First-principles data

- CaP in No. 187: r2SCAN ion-clamped dielectric constant 7.53, ionic permittivity 4.83, refractive index (RI) 2.74, birefringence magnitude 0.832, reflectivity below the band gap 0.217, high-frequency polarizability α_∞ 7.93 Å³ per formula unit
- ZnTe in No. 216: r2SCAN (remark: a coarse k-mesh leaves it low) electronic permittivity ε_el 7.6 [measured: electronic permittivity 7.4]
- SrMgO2 in Pnma: r2SCAN ion-clamped dielectric constant 3.32, ionic permittivity 8.30, refractive index (RI) 1.82, birefringence magnitude 0.006, reflectivity below the band gap 0.085, high-frequency polarizability α_∞ 5.75 Å³ per formula unit
- InCl in No. 63: r2SCAN and r2SCAN+rVV10 ion-clamped dielectric constant 6.38, refractive index (RI) 2.53, birefringence magnitude 0.346, reflectivity below the band gap 0.187, high-frequency polarizability α_∞ 8.62 Å³ per formula unit, highest longitudinal-optic (LO) polar mode frequency 205 1/cm
- SrAgScSe3 in No. 11: HSE06 ion-clamped dielectric constant 6.79, refractive index (RI) 2.61, birefringence magnitude 0.199, reflectivity below the band gap 0.198, high-frequency polarizability α_∞ 23.1 Å³ per formula unit
- La2Hf2O5Se2 in No. 139: r2SCAN ion-clamped dielectric constant 5.22, ionic permittivity 10.3, refractive index (RI) 2.28, birefringence magnitude 0.117, reflectivity below the band gap 0.153, high-frequency polarizability α_∞ 28.5 Å³ per formula unit
- NiHfTeO6 in No. 163: r2SCAN+U and HSE06 ion-clamped dielectric constant 3.99, ionic permittivity 8.81, refractive index (RI) 2.00, birefringence magnitude 0.189, reflectivity below the band gap 0.111, high-frequency polarizability α_∞ 12.5 Å³ per formula unit
- NaMg4V3O12 in No. 122: HSE06 ion-clamped dielectric constant 3.34, refractive index (RI) 1.83, birefringence magnitude 0.069, reflectivity below the band gap 0.086, high-frequency polarizability α_∞ 23.6 Å³ per formula unit
- YbMgNiH4 in No. 198: HSE06 ion-clamped dielectric constant 7.13, refractive index (RI) 2.67, birefringence magnitude 0.000, reflectivity below the band gap 0.207, high-frequency polarizability α_∞ 11.6 Å³ per formula unit
- Y3SbO7 in Cmcm: r2SCAN ion-clamped dielectric constant 3.92, lowest Γ-point optical vibrational wavenumber 50 1/cm, highest phonon frequency at Γ with the non-analytical term correction 798 1/cm, mean infrared-active phonon frequency 80 1/cm
- MgMn2SnO6 in No. 146: HSE06 ion-clamped dielectric constant 5.94, refractive index (RI) 2.44, birefringence magnitude 0.110, reflectivity below the band gap 0.175, high-frequency polarizability α_∞ 16.1 Å³ per formula unit
- Bi14O16(SeO4)5 in No. 5: r2SCAN ion-clamped dielectric constant 4.87, ionic permittivity 29.5, refractive index (RI) 2.21, birefringence magnitude 0.089, reflectivity below the band gap 0.142, high-frequency polarizability α_∞ 110 Å³ per formula unit
- Ba3Sr2CaTe6 in No. 12: r2SCAN and r2SCAN+rVV10 ion-clamped dielectric constant 5.51, ionic permittivity 5.55, refractive index (RI) 2.35, birefringence magnitude 0.011, reflectivity below the band gap 0.162, high-frequency polarizability α_∞ 67.3 Å³ per formula unit
- spinel ZnCr2O4, geometry optimized at the r²SCAN-D4 level: HSE06 (remark: on the structure from r²SCAN+D4) ion-clamped dielectric constant 4.36
- LaCu2ScO2Se2 in No. 99: r2SCAN ion-clamped dielectric constant 8.15, ionic permittivity 30.0, refractive index (RI) 2.85, birefringence magnitude 0.216, reflectivity below the band gap 0.231, high-frequency polarizability α_∞ 22.2 Å³ per formula unit
- BaSrMo2O8 in No. 119: r2SCAN ion-clamped dielectric constant 3.01, ionic permittivity 4.32, refractive index (RI) 1.73, birefringence magnitude 0.104, reflectivity below the band gap 0.072, high-frequency polarizability α_∞ 20.6 Å³ per formula unit
- beta-Na2CuP2O7: HSE06 ion-clamped dielectric constant 2.44, refractive index (RI) 1.56, birefringence magnitude 0.015, reflectivity below the band gap 0.048, high-frequency polarizability α_∞ 11.8 Å³ per formula unit
- AgBiZnF6 in P-31c: HSE06 ion-clamped dielectric constant 2.61, refractive index (RI) 1.62, birefringence magnitude 0.093, reflectivity below the band gap 0.055, high-frequency polarizability α_∞ 11.5 Å³ per formula unit
- Sr5P8 in No. 12: HSE06 ion-clamped dielectric constant 7.46, refractive index (RI) 2.73, birefringence magnitude 0.019, reflectivity below the band gap 0.215, high-frequency polarizability α_∞ 54.3 Å³ per formula unit
- Sr4MgRe2O12 in No. 166: r2SCAN (remark: has imaginary modes) ion-clamped dielectric constant 4.52, refractive index (RI) 2.13, birefringence magnitude 0.009, reflectivity below the band gap 0.130, high-frequency polarizability α_∞ 30.5 Å³ per formula unit, highest longitudinal-optic (LO) polar mode frequency 869 1/cm
- RhSeF in No. 156: HSE06 ion-clamped dielectric constant 7.87, refractive index (RI) 2.81, birefringence magnitude 1.083, reflectivity below the band gap 0.225, high-frequency polarizability α_∞ 8.02 Å³ per formula unit
- MgSnO3 in R3c: HSE06 ion-clamped dielectric constant 3.61, refractive index (RI) 1.90, birefringence magnitude 0.008, reflectivity below the band gap 0.096, high-frequency polarizability α_∞ 6.17 Å³ per formula unit
- ZnS2O6F2 in No. 147: r2SCAN and r2SCAN+rVV10 ion-clamped dielectric constant 2.33, ionic permittivity 2.33, refractive index (RI) 1.53, birefringence magnitude 0.069, reflectivity below the band gap 0.044, high-frequency polarizability α_∞ 10.4 Å³ per formula unit
- Cu2Ti3O8 in No. 12: r2SCAN and HSE06 ion-clamped dielectric constant 5.06, ionic permittivity 33.4, refractive index (RI) 2.25, birefringence magnitude 0.274, reflectivity below the band gap 0.148, high-frequency polarizability α_∞ 19.4 Å³ per formula unit
- CsTlF3 in No. 225: HSE06 ion-clamped dielectric constant 2.70, refractive index (RI) 1.64, birefringence magnitude 0.000, reflectivity below the band gap 0.059, high-frequency polarizability α_∞ 9.49 Å³ per formula unit
- CaCu3Sn4O12 in No. 204: HSE06 ion-clamped dielectric constant 4.24, refractive index (RI) 2.06, birefringence magnitude 0.000, reflectivity below the band gap 0.120, high-frequency polarizability α_∞ 27.9 Å³ per formula unit
- Ga2GeS4 in No. 66: HSE06 ion-clamped dielectric constant 8.03, refractive index (RI) 2.83, birefringence magnitude 0.104, reflectivity below the band gap 0.229, high-frequency polarizability α_∞ 24.7 Å³ per formula unit
- YScO3 in No. 194: HSE06 ion-clamped dielectric constant 3.70, refractive index (RI) 1.92, birefringence magnitude 0.006, reflectivity below the band gap 0.100, high-frequency polarizability α_∞ 7.64 Å³ per formula unit
- Ba2CrTaO6 in Fm-3m: HSE06 ion-clamped dielectric constant 4.71, refractive index (RI) 2.17, birefringence magnitude 0.000, reflectivity below the band gap 0.136, high-frequency polarizability α_∞ 17.3 Å³ per formula unit
- TiFeCoGa in No. 216: HSE06 ion-clamped dielectric constant 24.1, refractive index (RI) 4.91, birefringence magnitude 0.000, reflectivity below the band gap 0.437, high-frequency polarizability α_∞ 10.1 Å³ per formula unit
- BaYS2F in No. 123: HSE06 ion-clamped dielectric constant 4.39, refractive index (RI) 2.09, birefringence magnitude 0.231, reflectivity below the band gap 0.125, high-frequency polarizability α_∞ 15.5 Å³ per formula unit
- Mg2VO3 in P-3m1: PBEsol+U ion-clamped dielectric constant 4.18, ionic permittivity 5.92, refractive index (RI) 2.04, birefringence magnitude 0.146, reflectivity below the band gap 0.118, high-frequency polarizability α_∞ 7.02 Å³ per formula unit